DFT results

| formula | symmetry | case | experiment | theory | result |
|---|---|---|---|---|---|
| portlandite (calcium hydroxide) | - | - | - | r2SCAN+rVV10 | electron effective mass 0.50 m₀ |
| RhGa2 | Cmcm | - | - | r2SCAN | mean ε2 over 800–2500 nm (interband only, no Drude term) 23 |
| AlTaS4 | P2/m, #10 | - | - | r2SCAN+rVV10 | convex hull distance ΔE_hull 47 meV per atom; atomisation energy per atom 5.17 eV per atom; D_calc 4.56 g cm⁻³; E_form (SOC) -1.100 eV per atom |
| monoclinic gallium oxide | - | - | - | r2SCAN | Fröhlich coupling constant α_h 4.7; Fröhlich coupling constant α_e 1.2 |
| Ba3TiO5 | I4/mcm, #140 | electron carriers | - | HSE06+SOC | max. power factor/τ (T = 300 K) 14 ×10¹⁰ W/(m K² s); max. power factor/τ (T = 600 K) 29 ×10¹⁰ W/(m K² s); max. power factor/τ (T = 900 K) 38 ×10¹⁰ W/(m K² s) |
| Hg7InS6Cl5 | P-1 | - | Hg7InS6Cl5 (triclinic): band gap 2.54 eV | r2SCAN+rVV10 | calculated bandgap energy 1.86 eV |
| Cr2IrAl2B2 | Cmmm | - | - | r2SCAN | bulk modulus B 246 GPa |
| YAlC | Cmcm, #63 | - | - | rev-vdW-DF2 | net spin moment 0.00 μ_B/atom |